scheelite-type scandium vanadate (ScVO4) in No. 88 / a learned potential, harmonic, on a structure that the potential relaxed and DFT didn't / MLIP ratio of the top to the bottom of the first phonon gap (1 if gapless) 1.28 / zero-point energy from a machine-learned potential 75.9 meV per atom / vibrational entropy at 298 K from a machine-learning potential 99.0 J/(mol K)
InIrO4 in No. 14 / r2SCAN / lattice vibrational entropy at 50 K 7.2 J/(mol K) / lattice vibrational entropy at 100 K 27.6 J/(mol K) / lattice vibrational entropy at 200 K 72.6 J/(mol K) / lattice vibrational entropy at 298 K 112.2 J/(mol K) / lattice vibrational entropy at 600 K 200.4 J/(mol K) / lattice vibrational entropy at 1000 K 273.0 J/(mol K)
Sc3CoPt2 in No. 123 / PBEsol+DMFT / Sommerfeld coefficient 14.976 mJ/(mol K²)
Ti4Mn3Ru in No. 47, -0.8% (001) biaxial strain / PBEsol+DMFT / Sommerfeld coefficient 22.384 mJ/(mol K²)